DFT results

formula	space group	theory	result
NbCrW	P4̄m2, no. 115	DFT (r2SCAN)	unit cell volume (Z = 4) 187.5 Å³; volume per atom 15.63 Å³
YCo2B2	I4/mmm	DFT (r2SCAN)	cell volume 117.5 Å³; number of atoms in the cell 10; volume per atom 11.75 Å³
Al6In2N	Fm-3m	TM	unit cell volume (Z = 4) 588.5 Å³
palladium monosilicide	Cmcm, no. 63	optB88-vdW	unit-cell volume (Z = 4) 127.0 Å³
TiInO₃	R3c, no. 161	SevenNet-0 (machine-learned potential)	cell volume V (hexagonal axes) 358.1 Å³; number of formula units Z 6; volume per atom 11.94 Å³
SrCoGe₂O₆	C2/c, no. 15	DFT (r2SCAN)	unit-cell volume (40 atoms) 501.8 Å³
Sr₂GdAu₂	Pnnm, no. 58	PBE+U	unit cell volume 608.4 Å³; number of atoms in the cell 20; volume per atom 30.42 Å³
Sb3AsS3	R3m	DFT (PBEsol)	unit cell volume (hexagonal axes, 21 atoms) 581.6 Å³
SrGaGeH	P3m1	DFT (PBEsol)	volume of the unit cell (Z = 1) 74.33 Å³
KReN₂	R3̄m, no. 166	r2SCAN+rVV10	volume of the conventional unit cell (hexagonal axes, Z = 6) 285.1 Å³
Au₅Cu	P6̄2m, no. 189	PET-OMat-S (machine-learned potential)	unit cell volume (Z = 1) 102.4 Å³
CaSnSe₂	R3̄m, no. 166	r2SCAN+rVV10	volume of the unit cell (hexagonal axes, 12 atoms) 321.5 Å³; volume per atom 26.79 Å³